Task: estimate the vdW-DF-cx result for NbSCl (P6₃mc, #186).
Answer: unit cell volume 114.5 Å³ and number of formula units Z 2

Q: What does MACE-MPA-0 (machine-learned potential) give for AsSbSeTe₂ (Imm2, #44)?
A: The unit cell volume is 561.5 Å³, the number of formula units Z is 4 and the volume per atom is 28.07 Å³.

Task: estimate the PBE+D3(BJ) result for NaHHf₂O₅ (Cm, #8).
Answer: unit cell volume 229.3 Å³ and number of formula units Z 2

Q: What does rVV10 give for Pt₃TeO₂Se₃ (Cm, #8)?
A: The unit cell volume is 355.0 Å³, the number of atoms in the cell is 18 and the volume per atom is 19.72 Å³.

Q: What does PET-MAD-S 1.6 (machine-learned potential) give for Y₃GaP₄ (Pm3̄m, #221)?
A: The unit cell volume (8 atoms) is 177.4 Å³.

Task: estimate the r2SCAN+rVV10 result for RhPdBi4 (P4/mmm).
Answer: unit cell volume (6 atoms) 151.3 Å³ and volume per atom 25.22 Å³

Q: What does DFT (LDA) give for TiSTe (P3̄m1, #164)?
A: The unit cell volume is 123.8 Å³ and the number of formula units Z is 2.

Q: What does rev-vdW-DF2 give for Cd₄S₃Se (Cm, #8)?
A: The unit cell volume is 429.6 Å³ and the number of formula units Z is 2.